Formula	Symmetry	Method	Remark	Result
hexagonal MnOs₃	P6₃/mmc	r2SCAN meta-GGA	-	cell volume 111.0 Å³; number of atoms in the cell 8
cubic dicalcium silicide	-	r2SCAN meta-GGA	-	unit cell volume (12 atoms) 368.1 Å³
orthorhombic TbCrPb	Pnma	DFT (PBE)	-	cell volume 296.4 Å³; number of formula units Z 4
orthorhombic Ba₂Bi₂Sb	Immm	r2SCAN+rVV10	-	unit-cell volume 376.5 Å³; number of atoms in the cell 10
Ba2PaIrS6	Fm-3m	r2SCAN meta-GGA	-	volume of the unit cell (Z = 4) 965.2 Å³
triclinic In₂WO₃	P1̄	r2SCAN meta-GGA	-	unit cell volume (Z = 12) 1179 Å³
tetragonal zirconium silicon telluride (ZrSiTe)	P4/nmm	r2SCAN meta-GGA	doubtful: it relaxed to a cell whose proportions differ from the given one's by over 8%	unit cell volume 138.8 Å³; number of formula units Z 2
tetragonal Ag₂ZnGeTe₄	I4̄2m	BEEF-vdW	-	cell volume 520.2 Å³; number of formula units Z 2
orthorhombic dicalcium cuprate (Ca₂CuO₃)	Immm	r2SCAN+rVV10	-	unit cell volume 147.2 Å³; number of atoms in the cell 12
In8AsPS4	Amm2	r2SCAN meta-GGA	-	unit cell volume 717.3 Å³; number of atoms in the cell 28
hexagonal Y₃NiAl₅	P6̄2m	r2SCAN-L	-	volume of the conventional unit cell (9 atoms) 178.1 Å³; volume per atom 19.78 Å³
Ti2TaVSi4	Pmmm	DFT (PBEsol)	-	conventional cell volume (Z = 1) 112.6 Å³; volume per atom 14.07 Å³
hexagonal Hf₂TiAlB₄	P6₃/mmc	r2SCAN meta-GGA	-	unit cell volume 189.0 Å³; number of atoms in the cell 16
monoclinic Sn₅Se₅S	Cm	PET-OMAD-S (machine-learned potential)	-	unit cell volume 575.7 Å³; number of formula units Z 2
hexagonal germanium(IV) oxide	-	rigid-ion Morse (force field)	-	conventional cell volume (Z = 3) 149.6 Å³
Rb4ZrTiBi4	I222	HSE06 hybrid DFT	-	volume of the conventional unit cell 890.8 Å³; number of formula units Z 2
Nb2WMo2	Fmm2	MACE-MPA-0 (machine-learned potential)	-	volume of the conventional unit cell (Z = 4) 334.4 Å³
hexagonal Sr₂Th₃CSb₃	P6₃/mcm	r2SCAN meta-GGA	-	cell volume (18 atoms) 508.9 Å³
orthorhombic K₆NaMg₇H₈F₁₃	Pmm2	r2SCAN meta-GGA	-	cell volume (Z = 1) 436.5 Å³
orthorhombic lutetium orthoborate (LuBO₃)	Pnma	r2SCAN meta-GGA	-	unit cell volume 204.8 Å³; number of atoms in the cell 20; volume per atom 10.24 Å³
tetragonal CoNi₃Cu₂	P4mm	PET-OMat-S (machine-learned potential)	-	unit-cell volume 66.60 Å³; number of formula units Z 1; volume per atom 11.10 Å³
hexagonal HfTe	P6̄m2	r2SCAN+rVV10	-	unit cell volume 46.36 Å³; number of formula units Z 1
cubic ordered In₀.₅Ga₀.₅Sb	F4̄3m	DFT-LDA	-	unit cell volume 1970 Å³; number of atoms in the cell 64
Ni2Cu3Al2	R3m	PET-OMat-S (machine-learned potential)	-	unit cell volume (hexagonal axes, 21 atoms) 259.5 Å³; volume per atom 12.36 Å³
η-carbide-type W₃Fe₃N	-	r2SCAN meta-GGA	-	conventional cell volume 1379 Å³; number of formula units Z 16
orthorhombic HfTaTi₂N₄	Pmmm	r2SCAN meta-GGA	-	volume of the unit cell 83.01 Å³; number of formula units Z 1
rhombohedral Hf₂Ti₂TaN₅	R3m	DFT-LDA	-	conventional cell volume (hexagonal axes) 305.8 Å³; number of formula units Z 3; volume per atom 10.19 Å³
monoclinic VNbO₄	Cm	PET-OMat-S (machine-learned potential)	-	cell volume V 323.6 Å³; number of atoms in the cell 24
monoclinic Au₅Ag	P2/m	r2SCAN+D3(BJ)	-	volume of the unit cell (Z = 1) 102.9 Å³
orthorhombic Mg₄H₅F₃	Imm2	PBE+D3(BJ)	-	conventional cell volume (Z = 2) 251.8 Å³
Au2TiF6	P-31m	DFT (PBEsol)	-	cell volume (9 atoms) 122.8 Å³; volume per atom 13.65 Å³
tetragonal AcSbTe₄	P4mm	r2SCAN+D4	-	conventional cell volume 198.7 Å³; number of atoms in the cell 6; volume per atom 33.11 Å³